First-principles data

compound, space group, functional, unit cell volume (12 atoms) [Å³]
B3N2P, Imm2, MACE-MPA-0 (machine-learned potential), 96.93